Calculated properties

We ran r2SCAN+rVV10 on C10H4Cl4N2O2 (C2/c) and found that its mean Bader basin volume (C) is 8.1 Å³, its mean Bader basin volume (H) is 5.3 Å³, its mean Bader basin volume (O) is 13.8 Å³, its mean Bader basin volume (N) is 16.3 Å³ and its mean Bader basin volume (Cl) is 30.6 Å³.
We ran r2SCAN meta-GGA on Ca2Zn3 (Cmcm) and found that its mean Bader basin volume (Ca) is 15.8 Å³ and its mean Bader basin volume (Zn) is 28.5 Å³.
We ran r2SCAN meta-GGA on LiP4N7 (Pmn21) and found that its mean Bader basin volume (Li) is 3.8 Å³, its mean Bader basin volume (P) is 3.4 Å³ and its mean Bader basin volume (N) is 16.6 Å³.
When Rh13Pt3 (Amm2) is calculated with r2SCAN meta-GGA, the mean Bader basin volume (Rh) is 13.6 Å³ and the mean Bader basin volume (Pt) is 15.6 Å³.